Simulation summary

- NiPd4Ag2 (space group #65): DFT-r2SCAN total magnetic moment per atom 0.3 μ_B/atom
- LaRhSn5 (space group #123): DFT-r2SCAN orbital-resolved DOS at E_F for La 5d (eV⁻¹ per La atom) 0.52, orbital-resolved DOS at E_F for La 4f (eV⁻¹ per La atom) 0.17, orbital-resolved DOS at E_F for Rh 4d (eV⁻¹ per Rh atom) 0.65, orbital-resolved DOS at E_F for Sn 5s (eV⁻¹ per Sn atom) 0.099, orbital-resolved DOS at E_F for Sn 5p (eV⁻¹ per Sn atom) 0.37
- Y3Pt4Al7 (space group #12): DFT-r2SCAN orbital-resolved DOS at E_F for Y 4d (eV⁻¹ per Y atom) 0.68, orbital-resolved DOS at E_F for Pt 5d (eV⁻¹ per Pt atom) 0.20, orbital-resolved DOS at E_F for Al 3p (eV⁻¹ per Al atom) 0.35
- P2SSe2 (space group #166): DFT (LDA) (remark: without LO-TO splitting) maximum zone-center phonon frequency (no LO-TO splitting) 384 cm⁻¹
- Ge(001) with a MgGa2 overlayer: DFT-r2SCAN interfacial energy 0.54 J/m²
- AcCuGa6 (space group #123): DFT-r2SCAN 6d-projected electron count per Ac site in the occupied bands 2.2, E_F-referenced center of mass of the occupied Ac 6d partial DOS -3.35 eV, 5f-projected electron count per Ac site in the occupied bands 0.5, E_F-referenced center of mass of the occupied Ac 5f partial DOS -3.20 eV, 3d-projected electron count per Cu site in the occupied bands 9.7, E_F-referenced center of mass of the occupied Cu 3d partial DOS -3.76 eV
- Sr3GeN (space group #221): r2SCAN+rVV10 ε″ (interband, 0.5 eV) 18, ε″ (interband, 0.75 eV) 15, ε″ (interband, 1 eV) 7.2, ε″ (interband, 1.25 eV) 3.8, ε″ (interband, 1.5 eV) 3.5, ε″ (interband, 2 eV) 1.4
- LiNbO3-type ZnGeO3 (space group R3c), holes: HSE06 + SOC S at carrier concentration 1e+18 cm⁻³ and T = 900 K 842 μV K⁻¹, S at carrier concentration 1e+19 cm⁻³ and T = 900 K 643 μV K⁻¹, S at carrier concentration 1e+20 cm⁻³ and T = 900 K 445 μV K⁻¹, S at carrier concentration 1e+21 cm⁻³ and T = 900 K 248 μV K⁻¹
- Ti2Pt2AlSb (space group I-42d), (101) surface, ending in TiSb over Pt, from the bulk band edges: DFT-HSE06 conduction band minimum below the vacuum level 3.3 eV
- TlLuBeF6 (space group #11): DFT-r2SCAN average Bader charge of Tl 0.90 e, average Bader charge of Lu 2.40 e, average Bader charge of Be 1.78 e, average Bader charge of F -0.85 e
- InGaAs2(100) [P-4m2] [zincblende (110)] on top of InAs(110) [F-43m]: r2SCAN+rVV10 (remark: not checked against measurements) valence band offset (film relative to the substrate) 0.07 eV, conduction band offset (film relative to the substrate) 0.28 eV
- Ba4Mn3ZrO12 (space group #166), at a temperature of 300 K: r2SCAN+U third-order anharmonic force in classically sampled thermal configurations as a percent of the harmonic force 14, 4ph percentage of the scattering rate of heat-carrying modes 7, percentage of κ_lat carried by phonon coherences 7
- AgZnF3 (space group #148): DFT-r2SCAN m_e* (∥ ab) 0.49 m0, electron effective mass along the c axis 0.46 m0
- Hf4SnPbAs6 (space group #121), +0.8% equibiaxial strain in (100): DFT-r2SCAN strain energy E_s 2.113 meV per atom, half-trace of the in-plane stress tensor (compression negative) 1.965 GPa
- HfPd3 (space group #166): DFT-r2SCAN ε″ (interband, 3 eV) 25, ε″ (interband, 5 eV) 9.1
- Y3Ni2Be2Si4 (space group #71), spin-orbit: if heavy: r2SCAN with the coupling to phonons Sommerfeld constant from r2SCAN with any spin-orbit coupling correction included 13.79 mJ/(mol K²)